Computed values

[r2SCAN+rVV10] La2MgZnTe5 (Cmc21): Bader partial charge averaged over La sites = 1.73 e, Bader partial charge averaged over Mg sites = 1.64 e, Bader partial charge averaged over Zn sites = 0.55 e, Bader partial charge averaged over Te sites = -1.13 e
[r2SCAN+rVV10] Ca3SbTe (Cmce): Bader partial charge averaged over Ca sites = 1.35 e, Bader partial charge averaged over Sb sites = -2.08 e, Bader partial charge averaged over Te sites = -1.57 e
[DFT (r2SCAN)] Rb2Sb4O11 (C2/m): Bader partial charge averaged over Rb sites = 0.90 e, Bader partial charge averaged over Sb sites = 3.08 e, Bader partial charge averaged over O sites = -1.28 e
[DFT (r2SCAN)] LaGdCu2O2Se2 (P4mm): Bader partial charge averaged over La sites = 2.02 e, Bader partial charge averaged over Gd sites = 2.07 e, Bader partial charge averaged over Cu sites = 0.35 e, Bader partial charge averaged over O sites = -1.35 e, Bader partial charge averaged over Se sites = -1.05 e
[DFT (r2SCAN)] Zr3NiIr2Ga3 (P-62m): Bader partial charge averaged over Zr sites = 1.68 e, Bader partial charge averaged over Ni sites = -0.87 e, Bader partial charge averaged over Ir sites = -1.91 e, Bader partial charge averaged over Ga sites = -0.12 e
[DFT (r2SCAN)] YCoNiSi2 (I-4m2): Bader partial charge averaged over Y sites = 1.73 e, Bader partial charge averaged over Co sites = -0.53 e, Bader partial charge averaged over Ni sites = -0.64 e, Bader partial charge averaged over Si sites = -0.28 e
[DFT (r2SCAN)] Sc3Ge5 (Fdd2): Bader partial charge averaged over Sc sites = 1.51 e, Bader partial charge averaged over Ge sites = -0.90 e
[DFT (r2SCAN)] SrPt4B4 (I4/m): Bader partial charge averaged over Sr sites = 1.46 e, Bader partial charge averaged over Pt sites = -0.80 e, Bader partial charge averaged over B sites = 0.43 e